formula & symmetry & case & functional & remark & formation energy with Fermi level in mid gap [eV] \\
\hline
Bi1 Lu1 O3 & C2/c, No. 15 & N_O, site 8f at 0.08 0.17 0.08, in the growth that favours it most & r2SCAN with HSE06 band edges & - & 3.38 \\
silver hexaselenohypodiphosphate & P2₁2₁2₁, No. 19 & Hᵢ, in the growth that favours it most & r2SCAN with HSE06 band edges & further charges may be stable & 1.50 \\
thoreaulite (SnTa₂O₆) & - & Oᵢ, in the growth that favours it most & r2SCAN with HSE06 band edges & further charges may be stable & 2.13 \\
zirconium disulfide & R3̄m, No. 166 & Sᵢ, in the growth that favours it most & r2SCAN+rVV10 with HSE06 band edges & further charges may be stable & 1.27 \\
Cu3PSe4 & I-42m & Tm on Cu's site, site 2a at 0 0 0, in the growth that favours it most & r2SCAN with HSE06 band edges & further charges may be stable & 2.72 \\
barium titanate & C222₁, No. 20 & V_Ti, site 8c at 0.02 0.33 0.85, in the growth that favours it most & r2SCAN with HSE06 band edges & further charges may be stable & 1.08 \\
N3 W1 Y1 & C2/c, No. 15 & O_N, site 8f at 0.13 0.24 0.15, in the growth that favours it most & r2SCAN with HSE06 band edges & further charges may be stable & 0.25 \\
T2-MgAl₂C₂ & P3̄m1, No. 164 & V_C, in the growth that favours it most & r2SCAN with HSE06 band edges & - & 2.18 \\
beta-Li3TaO4 & C2/c & O vacancy, site 8f at 0.2 0.12 0.37, in the growth that favours it most & r2SCAN with HSE06 band edges & further charges may be stable & 0.01 \\
beta-SrCN2 & R-3m & Nd on Sr's site, in the growth that favours it most & r2SCAN with HSE06 band edges & further charges may be stable & -0.18 \\
As1 Cu1 Ge1 S1 & R3m, No. 160 & Eu_Cu, in the growth that favours it most & r2SCAN with HSE06 band edges & further charges may be stable & 2.43 \\
Ge1 O5 Pb3 & P2₁, No. 4 & substitutional vanadium on the germanium site, in the growth that favours it most & r2SCAN with HSE06 band edges & further charges may be stable & -0.33 \\
Ta4Co5As5 & I-4 & Co vacancy, site 8g at 0.11 0.71 0.49, in the growth that favours it most & r2SCAN with HSE06 band edges & - & 0.89 \\
Ga1 K6 Na3 Sb4 & P6₃/mmc, No. 194 & K_Na, in the growth that favours it most & r2SCAN+rVV10 with HSE06 band edges & - & 0.03 \\
ordered In₀.₂₅Al₀.₇₅N & Cm, No. 8 & V_Al, site 2a at 0.75 0 0.09, in equilibrium with the phases into which the crystal would decompose & r2SCAN with HSE06 band edges & further charges may be stable & 5.49 \\
O9 P2 Te2 & Cc, No. 9 & N_O, site 4a at 0.48 0.11 0.39, in the growth that favours it most & r2SCAN with HSE06 band edges & - & 2.62 \\
Ag1 O5 P1 Sn1 & C2/c, No. 15 & Oᵢ, in equilibrium with the phases into which the crystal would decompose & r2SCAN with HSE06 band edges & further charges may be stable & 3.21 \\
CaO2 & C2/c & interstitial H, in equilibrium with the phases into which the crystal would decompose & r2SCAN with HSE06 band edges & further charges may be stable & 0.09 \\
ordered Hg₀.₂₅Cd₀.₇₅Te & P4̄3m, No. 215 & V_Te, in the growth that favours it most & r2SCAN+rVV10 with HSE06 band edges & further charges may be stable & 1.86 \\
Ga1 N4 P1 Zn2 & I4̄, No. 82 & Si_Ga, in equilibrium with the phases into which the crystal would decompose & r2SCAN with HSE06 band edges & - & 0.25 \\
Sr3Ga2P4 & C2/c & C on P's site, site 8f at 0.16 0.08 0.58, in the growth that favours it most & r2SCAN with HSE06 band edges & - & 2.21 \\
YAlO3 & Pnma & Y vacancy, in the growth that favours it most & r2SCAN with HSE06 band edges & - & -0.76 \\
InAl3As4 & P-43m & As vacancy, in the growth that favours it most & r2SCAN with HSE06 band edges & - & 3.05 \\
B1 N3 Sr3 & P4/mmm, No. 123 & Be_B, in the growth that favours it most & r2SCAN with HSE06 band edges & - & 0.02 \\
disilicon dinitride oxide & Cmc2₁, No. 36 & Ta_Si, in the growth that favours it most & r2SCAN with HSE06 band edges & - & 2.60 \\
forsterite (Mg2SiO4) & Pnma & Mn on Mg's site, site 4c at 0.22 0.25 0.49, in the growth that favours it most & r2SCAN with HSE06 band edges & - & -0.03 \\
antifluorite K2PtCl6 & Fm-3m & Pt vacancy, in equilibrium with the phases into which the crystal would decompose & r2SCAN+rVV10 with HSE06 band edges & - & 5.22 \\
ScVO2(SeO3)2 & P21/c & interstitial O, in the growth that favours it most & r2SCAN with HSE06 band edges & further charges may be stable & 1.45 \\
indium monotelluride & R3m, No. 160 & Br_Te, site 3a at 0 0 0.28, in the growth that favours it most & r2SCAN+rVV10 with HSE06 band edges & - & 0.89 \\
Sb2S3 & C2/m & Cl on S's site, site 4i at 0.43 0 0.66, in the growth that favours it most & r2SCAN+rVV10 with HSE06 band edges & further charges may be stable & 0.36 \\
gallium germanium telluride & R3̄m, No. 166 & Sb_Te, in the growth that favours it most & r2SCAN+rVV10 with HSE06 band edges & - & 0.19 \\
Al2 Ga1 N3 & Cc, No. 9 & N_Ga, in the growth that favours it most & r2SCAN with HSE06 band edges & - & 9.33 \\